DFT (r2SCAN) predicts that D019 ZrNi3 in No. 194 has a net magnetic moment of 0.00 μB/formula unit.
DFT (r2SCAN) gives Lu12Ni5Al2 in No. 44 a net magnetic moment of 1.23 μB/formula unit.
r2SCAN+rVV10 gives K9HC13O(OH)8 in No. 2 a magnetic moment of 0.00 μB per formula unit.
DFT (PBE) predicts that CoNiSi in No. 216 (remark: another spin order may be lower) has a magnetic moment of 1.59 μB per formula unit.
SOGGA gives Hf6TiMnPd4 in No. 107 (remark: not the ground state) a magnetic moment per formula unit of 2.59 μB.
DFT (r2SCAN) predicts that Ti3CoTe in No. 11 has a total magnetic moment per formula unit of 0.54 μB.
DFT (r2SCAN) gives Ti6RhIr5 in No. 12 a magnetic moment per formula unit of 0.00 μB.
DFT (PBE) predicts that La2FeAlO6 in No. 225 (remark: not the ground state; doubtful) has a magnetic moment per formula unit of 1.0 μB.
r2SCAN+rVV10 predicts that K8Hg2In5VTe16 in No. 119 has a total magnetic moment per formula unit of 0.00 μB.
PBEsol+U predicts that Gd2Si2O7 in No. 12 (remark: other calculations of this phase find no net moment) has a magnetic moment per formula unit of 14.00 μB.
DFT (r2SCAN) predicts that FeNi3 in P63/mmc has a net magnetic moment of 5.25 μB/formula unit.
DFT (r2SCAN) gives NaGeNbO5 in No. 14 a net magnetic moment of 0.00 μB per formula unit.
r2SCAN+rVV10 gives CdBe3Te4 in No. 215 a magnetic moment per formula unit of 0.00 μB.
r2SCAN+rVV10 gives GaGeSe in No. 166 a total magnetic moment of 0.00 μB per formula unit.
DFT (r2SCAN) gives Ti4V in No. 2 a magnetic moment of 0.00 μB per formula unit.
DFT (r2SCAN) predicts that Sc2InGa in No. 63 (remark: the magnetic order is undecided) has a net moment of 0.62 μB/formula unit.
r2SCAN+rVV10 gives ZrNF in No. 11 a net moment of 0.00 μB/formula unit.
DFT (r2SCAN) predicts that ScBeAl2 in No. 63 has a total spin moment of 0.00 μB/formula unit.
DFT (r2SCAN) gives CaMnO2 in No. 123 (remark: not the ground state) a magnetic moment per formula unit of 3.66 μB.
r2SCAN+U+rVV10 predicts that MnV5Cl12 in No. 12 has a net moment of 0.00 μB/formula unit.
DFT (r2SCAN) gives CrRuAs in No. 62 a magnetic moment per formula unit of 0.00 μB.
DFT (PBE) gives Cr2Cu9Sb3 in No. 6 a magnetic moment of 0.00 μB/formula unit.
DFT (r2SCAN) gives Ba2YFeO5 in P21/c a total spin moment per formula unit of 0.00 μB.
r2SCAN+rVV10 predicts that Cs2Sc2NpS6 in No. 12 has a total magnetic moment of 0.00 μB/formula unit.
r2SCAN+rVV10 predicts that CsI3 in No. 62 has a net moment per formula unit of 0.00 μB.
r2SCAN+rVV10 gives K2NiAs2 in No. 63 a magnetic moment of 0.00 μB per formula unit.
r2SCAN+rVV10 predicts that InSbTe3 in No. 11 has a total spin moment of 0.00 μB per formula unit.
r2SCAN+rVV10 predicts that CsMgScSe2S in No. 10 has a magnetic moment of 0.00 μB per formula unit.
HSE06+D3 gives AlSbO3 in No. 148 a magnetic moment per formula unit of 0.00 μB.
PBEsol+SOC gives Mn2Fe3Al4 in No. 164 a magnetic moment per formula unit of 6.36 μB.
r2SCAN+rVV10 predicts that Li3MgAlTe2Se2 in No. 62 has a magnetic moment of 0.00 μB/formula unit.
WC gives VCo4Ga3 in I4/mmm (remark: other calculations of this phase find no net moment) a total magnetic moment of 2.20 μB/formula unit.